Computed values

O3PoZn (space group R3c, No. 161)
functional: r2SCAN+D4
magnetic moment: 0.00 μB/formula unit

alpha-lithium gallate (space group R-3m, No. 166)
functional: hybrid DFT (HSE06)
magnetic moment: 0.00 μB/formula unit

GaIrMn (space group I-4m2, No. 119)
functional: DFT (r2SCAN)
magnetic moment: 0.00 μB/formula unit

NbSe4V (space group P-6m2, No. 187)
functional: DFT-LDA
magnetic moment: 0.79 μB/formula unit

Cu2FePt3 (space group P4/mmm, No. 123)
functional: HSE12s
remark: another spin order may be lower
magnetic moment: 4.40 μB/formula unit

cubic perovskite lead zirconate
functional: DFT (r2SCAN)
magnetic moment: 0.00 μB/formula unit

CuUO4 (space group P21/c)
functional: DFT (r2SCAN)
magnetic moment: 0.00 μB/formula unit

HLiNa2Se2 (space group R3m, No. 160)
functional: DFT (PBE)
magnetic moment: 0.00 μB/formula unit

FePtNi6 (space group P4/mmm)
functional: DFT-LDA
magnetic moment: 6.63 μB/formula unit

B2Co3Y (space group P6/mmm, No. 191)
functional: revTPSS
magnetic moment: 0.00 μB/formula unit

GdNi5 (space group P6/mmm, No. 191)
functional: DFT (r2SCAN)
magnetic moment: 5.19 μB/formula unit

mercuric iodide (HgI2) (space group Pa-3, No. 205)
functional: vdW-DF3-opt2
magnetic moment: 0.00 μB/formula unit

Ca4FeWO8 (space group Cmmm)
functional: PBE+U
magnetic moment: 0.00 μB/formula unit

Mn2CoPtNi4 (space group Pmm2)
functional: DFT (PBE)
remark: another spin order may be lower
magnetic moment: 9.05 μB/formula unit

Ca4IrO6 (space group R-3c)
functional: DFT (r2SCAN)
remark: the magnetic order is undecided
magnetic moment: 1.00 μB/formula unit

AuCsK (space group Pnma, No. 62)
functional: DFT-LDA
magnetic moment: 0.00 μB/formula unit

GeSiTi2 (space group P21/m, No. 11)
functional: DFT (r2SCAN)
magnetic moment: 0.00 μB/formula unit

CoFeNi5Pt (space group P4/mmm, No. 123)
functional: DFT (PBE)
remark: another spin order may be lower
magnetic moment: 8.18 μB/formula unit

BiHgRbSe3 (space group Cmcm, No. 63)
functional: r2SCAN+rVV10
magnetic moment: 0.00 μB/formula unit

O12Sr3Te2Zn3 (space group Ia-3d, No. 230)
functional: r2SCAN+rVV10
magnetic moment: 0.00 μB/formula unit

La4Zn3As8 (space group P-42m)
functional: r2SCAN+rVV10
magnetic moment: 0.00 μB/formula unit

Ba2Cu4P5Ru2 (space group I4mm, No. 107)
functional: DFT (r2SCAN)
magnetic moment: 0.00 μB/formula unit

Ag2FO (space group C2/m, No. 12)
functional: DFT (r2SCAN)
magnetic moment: 0.00 μB/formula unit

yttrium monoxide (YO) (space group Fm-3m, No. 225)
functional: DFT (r2SCAN)
magnetic moment: 0.00 μB/formula unit